formula & space group & case & theory & remark & highest-frequency Γ mode without LO–TO splitting [cm^-1] \\
\hline
SrB2SiO6 & No. 148 & - & GGA-PBEsol & without LO-TO splitting & 1248 \\
TiIr intermetallic & No. 65 & biaxial ε∥ = +1.5%, (001) plane & GGA-PBEsol & without LO-TO splitting & 290 \\